DFT results

* Bi1 La1 O2 Se1 (Cmcm, orthorhombic): Meep, on r2SCAN with the gap of HSE06 efficiency η of a metalens zone (λ = 633 nm) 74 %
* Al1 Cd1 S1 Sb1 (Pmn2$_1$, orthorhombic): Meep, on r2SCAN+rVV10 with the gap of HSE06 efficiency η of a metalens zone (λ = 633 nm) 61.8 %